DFT results

Compound  Symmetry  Case  Method  E_surf [J/m2]
monoclinic Ge2SeTe(010) surface  Cm  4.0 Å film  r²SCAN  0.23